Crystal  Space group  Method  Conventional cell volume [Å³]  Number of atoms in the cell
C32H24N6O2  P-1  r2SCAN+rVV10  590.7  64